At the PET-OMat-S (machine-learned potential) level, wurtzite gallium monoarsenide shows a cell volume (4 atoms) of 95.25 Å³ and a volume per atom of 23.81 Å³.
According to SevenNet-0 (machine-learned potential), YZnTlC₂ in P4̄m2 has a cell volume (5 atoms) of 88.51 Å³.
According to GGA-PBE, fluorite-type platinum dialuminide in Fm3̄m has a cell volume (12 atoms) of 210.2 Å³.
At the r²SCAN level, TlSbSe₂ in R3̄m shows a cell volume (hexagonal axes, 12 atoms) of 345.3 Å³ and a volume per atom of 28.78 Å³.
According to r2SCAN+rVV10, MgIn₂HfSe₄ in P2/m has a cell volume (8 atoms) of 199.5 Å³ and a volume per atom of 24.94 Å³.
At the PET-OMAD-S (machine-learned potential) level, WRh in Pmma shows a cell volume (12 atoms) of 173.3 Å³ and a volume per atom of 14.44 Å³.
At the HSE06+D3 level, P in R-3m shows a cell volume (hexagonal axes, 24 atoms) of 687.3 Å³ and a volume per atom of 28.64 Å³.
At the PET-OMat-S (machine-learned potential) level, CoPd2PtSe6 in R-3 shows a cell volume (hexagonal axes) of 599.5 Å³, a number of formula units Z of 3 and a volume per atom of 19.98 Å³.
According to r²SCAN, BaMn₂AsN₂ in P1̄ has a cell volume of 235.1 Å³, a number of formula units Z of 2 and a volume per atom of 19.59 Å³.
According to GGA-PBEsol, Cu₃Bi in R3̄m has a cell volume (hexagonal axes) of 555.5 Å³ and a number of atoms in the cell of 36.
At the vdW-DF3-opt2 level, HoPd₄Au₂Hg in I4/mmm shows a cell volume of 273.9 Å³ and a number of atoms in the cell of 16.
According to HSE, MnFe₂Pb₃ in Cmmm has a cell volume of 268.2 Å³, a number of formula units Z of 2 and a volume per atom of 22.35 Å³.
At the PET-OMat-S (machine-learned potential) level, YNiCuSi₂ in I4̄m2 shows a cell volume of 153.0 Å³ and a number of formula units Z of 2.
According to GGA-PBEsol, VAu₂ in I4/mmm (remark: not the ground state) has a cell volume of 95.58 Å³ and a number of formula units Z of 2.
At the PET-MAD-S 1.6+D3(BJ) (machine-learned potential) level, C₆H₅ClN₂ in P1̄ shows a cell volume of 320.4 Å³ and a number of formula units Z of 2.
According to r²SCAN, V₃Ni₂₀B₆ in Fm3̄m has a cell volume of 1112 Å³ and a number of atoms in the cell of 116.
According to r²SCAN, V₂C (vanadium hemicarbide) in P4₂/mnm has a cell volume of 66.18 Å³ and a number of formula units Z of 2.
According to r2SCAN+rVV10, Ni₄SnGeS₈ in F4̄3m has a cell volume of 965.9 Å³, a number of formula units Z of 4 and a volume per atom of 17.25 Å³.
At the rev-vdW-DF2 level, NiO (nickel monoxide) in P4/nmm shows a cell volume (Z = 2) of 41.47 Å³ and a volume per atom of 10.37 Å³.
According to PET-OMat-S (machine-learned potential), MgCoMn₂B in P4/mmm has a cell volume of 62.80 Å³ and a number of formula units Z of 1.
According to GGA-PBE, Al₂InGaO₆ in R3 has a cell volume (hexagonal axes) of 301.9 Å³ and a number of formula units Z of 3.
According to HSE, MnFeZn₂ in Fm3̄m has a cell volume (16 atoms) of 229.4 Å³.
According to SCAN+rVV10, KScSSe in R3m has a cell volume (hexagonal axes, Z = 3) of 290.4 Å³ and a volume per atom of 24.20 Å³.
According to r²SCAN, Cu₃Al in I4/mmm has a cell volume of 96.40 Å³, a number of formula units Z of 2 and a volume per atom of 12.05 Å³.
At the r2SCAN+D3(BJ) level, RbMgTlF₄ in I4mm shows a cell volume of 224.3 Å³, a number of formula units Z of 2 and a volume per atom of 16.02 Å³.
According to HSE, SrCaLa₂Au in P4/mmm has a cell volume (Z = 1) of 210.2 Å³.
At the GGA-PBEsol level, tetragonal triuranium silicide shows a cell volume (16 atoms) of 294.1 Å³ and a volume per atom of 18.38 Å³.
According to LDA, SrHOI in P6₃mc has a cell volume of 167.7 Å³, a number of formula units Z of 2 and a volume per atom of 20.97 Å³.
According to r²SCAN, MnAl2S2Se2 in P1 has a cell volume of 164.3 Å³, a number of atoms in the cell of 7 and a volume per atom of 23.47 Å³.
At the SevenNet-l3i5 (machine-learned potential) level, CoBiS in Pmn2₁ shows a cell volume (Z = 2) of 111.6 Å³.
According to PET-OMat-S (machine-learned potential), IrPdNi2Si4 in Pm has a cell volume of 108.5 Å³, a number of formula units Z of 1 and a volume per atom of 13.57 Å³.
At the r2SCAN+rVV10 level, K3SbS3 in P213 shows a cell volume (Z = 4) of 826.8 Å³.